Computed values

Formula & Space group & System & Theory & Remark & Result \\
\hline
Ba2SbO5 & Pnma & - & r2SCAN & - & EFG Vzz (Sb) -12.8 ×10²¹ V/m²; asymmetry parameter of the electric field gradient at Sb 0.22; Sb quadrupolar coupling magnitude 168 MHz; highest pure quadrupole resonance frequency of antimony 49.9 MHz \\
NbVP & Pnma & - & phonons alone in r²SCAN, at 300 K & - & electron mean free path at 300 K 3.3 nm; phonon contribution to the electrical resistivity at 300 K 37.74 micro-ohm cm \\
VW2C2N & Amm2 & in the NbW2C2N lattice & LAK & - & D(E) averaged from about 0.2 eV below to about 0.2 eV above EF 0.099 states/eV per atom \\
Pd3Sn2As & Cmc21 & - & r2SCAN & - & Re εr at 633 nm wavelength -3.7; ε2 at 633 nm 21 \\
CdSn2ZnO4 & Imm2 & - & RS-DDH & - & computed Eg 1.54 eV \\
Ga2C & P21/m & - & r2SCAN & - & magnetization M 0.00 μB per atom \\
Na3C6(BH4) & P-3m1 & no spin & r²SCAN+rVV10 & - & density ρ 1.52 g cm⁻³; cohesive energy 4.82 eV/atom; density of states at the Fermi energy 0.19 per eV per atom \\
TlSe-type InGaSe2 & I4/mcm & - & r²SCAN+rVV10 & - & Drude plasma energy ħΩ_p 0.44 eV; RMS Fermi velocity 2.47 ×10⁵ m/s; resistivity–mean free path product (ρλ) 677 ×10⁻¹⁶ Ω m²; lowest Drude plasma frequency 0.41 eV; largest intraband plasma frequency 0.46 eV; ρλ product along the best axis 600 ×10⁻¹⁶ Ω m² \\
InAlO3 & P63/mmc & - & r2SCAN & - & computed smallest direct gap 3.36 eV \\
CuPdSbS3 & P212121 & Pd_{Cu}, Δμ at the growth limit of lowest defect ΔHf & r²SCAN with HSE06 band edges & - & formation energy in the 0 charge state with the Fermi level at the valence band maximum 1.04 eV; formation energy in the -1 charge state with the Fermi level at the valence band maximum 1.82 eV \\
TaV2Nb2Si10 & I4/mmm & under 7.5 GPa & OFR2 & - & D(E) averaged from about 0.4 eV below to about 0.4 eV above EF 0.359 states/eV per atom \\
Sc3Ni2Ir & P4/mmm & - & r2SCAN & - & lightness in the CIE L*a*b* color space 68; a* value 9; b* coordinate in CIELAB colour space 5; metric chroma C*ab 11 \\
Sr3Al2O6 & P21 & - & HSE06 & - & magnetization M 0.00 μB per atom \\
Cr2NiRh & P4/mmm & - & r2SCAN & - & Drude plasma energy ħΩ_p 5.21 eV; RMS Fermi velocity 3.92 ×10⁵ m/s; resistivity–mean free path product (ρλ) 7.58 ×10⁻¹⁶ Ω m²; lowest Drude plasma frequency 5.06 eV; largest intraband plasma frequency 5.50 eV; ρλ product along the best axis 6.81 ×10⁻¹⁶ Ω m² \\
SrMg2H6 & P-31m & -0.75% (11-20) biaxial strain & HISS & - & lowest zone-centre optic mode frequency (negative when imaginary) 116.1 cm^-1 \\
BaPu(PO4)2 & C2/m & - & r²SCAN+U & - & EFG Vzz (Ba) -13.9 ×10²¹ V/m²; asymmetry parameter of the electric field gradient at Ba 0.04; Ba quadrupolar coupling magnitude 79.2 MHz; highest pure quadrupole resonance frequency of barium 39.6 MHz; EFG Vzz (P) -2.89 ×10²¹ V/m²; asymmetry parameter of the electric field gradient at P 0.23 \\
BaGe2As2 & P42mc & Sn_{As} & HSE06 & - & (-/0) CTL above the VBM 0.36 eV; (-/0) CTL below the CBM 0.34 eV \\
Bi3InSe6 & Cmc21 & - & r²SCAN shifted to the HSE06 gap + SOC & - & computed absorption onset relative to the band gap 0.06 eV; threshold energy for direct absorption of 10 per micrometer 1.25 eV; direct optical absorption coefficient α at λ = 589 nm 50 per μm; η_max of an ideal 0.5 μm thick solar cell (direct transitions only) 30.8 % \\
W2CoRh & Pmm2 & - & r2SCAN & - & electron-phonon coupling strength λ 0.595; mean free path of electrons at 300 K 4.996 nm \\
SrPdIn2 & Cmcm & - & r2SCAN & - & elastic constant C44 24.0 GPa; elastic constant C55 48.8 GPa; elastic constant C66 24.4 GPa \\
a-Ge0.28Sb0.2Te0.52 & - & - & r²SCAN with HSE06's shift & a learned potential made the glass; this method failed a lab check: Tauc gap, between like materials & computed Tauc gap 0.509 eV \\
Li2FeO3 & C2 & - & r²SCAN+U & - & average electron effective mass 9.20 mₑ \\
TiPt5 & Cmmm & - & r2SCAN & - & absorption cross section per unit volume of a small sphere in water from 400 to 700 nm 8.6 μm²/μm³; absorption cross section per unit volume of a small sphere in water from 700 to 1350 nm 3.5 μm²/μm³ \\
HgZn2STe2 & P3m1 & neutral S-on-Te antisite (next to 3 Hg and 1 Zn), 24-atom cell, from the pure elements & PBEsol & - & E_f -0.53 eV \\
MgGa2GeN4 & I-42m & at 600 kelvin & r2SCAN & - & 3rd-order/2nd-order force ratio in percent for thermal displacements with classical statistics 20; percentage of the inverse lifetime of heat-carrying phonons due to four-phonon collisions 6; Wigner coherence term as a percentage of total κL 1 \\
YScB4 & Immm & - & r2SCAN & - & worst-axis ρ0λ 14.2 ×10⁻¹⁶ Ω m² \\
CaHf(PO4)2 & P-3m1 & - & r²SCAN shifted to the HSE06 gap & - & threshold energy for direct absorption of 1 per micrometer 5.87 eV; computed absorption onset relative to the band gap 0.10 eV; threshold energy for direct absorption of 10 per micrometer 6.74 eV; direct optical absorption coefficient α at λ = 589 nm 0.00 per μm; η_max of an ideal 0.5 μm thick solar cell (direct transitions only) 0.0 % \\
MgCd2HgTe4 & P-42m & - & LDA & - & lowest zone-centre optic mode frequency (negative when imaginary) 25.39 cm^-1 \\
Zr6AuIn & Pm-3 & - & r2SCAN & - & room-temperature resistivity 49.0 micro-ohm cm \\
AgCuF6 & P312 & - & r2SCAN & - & valence-band hole effective mass within the ab plane 1.9 mₑ; effective hole mass along the crystallographic c axis 1.7 mₑ \\
Sc4AuZn3 & P4/mmm & - & r2SCAN & - & mean atoms-in-molecules (AIM) basin volume for Sc 12.0 Å3; mean atoms-in-molecules (AIM) basin volume for Au 28.4 Å3; mean atoms-in-molecules (AIM) basin volume for Zn 24.4 Å3 \\
RbTi2(PO4)3 & R-3c & - & r2SCAN & - & vibrational contribution to the free energy at 50 K 89 meV/atom; vibrational contribution to the free energy at 100 K 88 meV/atom; vibrational contribution to the free energy at 200 K 80 meV/atom; vibrational contribution to the free energy at 298 K 65 meV/atom; vibrational contribution to the free energy at 600 K -11 meV/atom; vibrational contribution to the free energy at 1000 K -164 meV/atom \\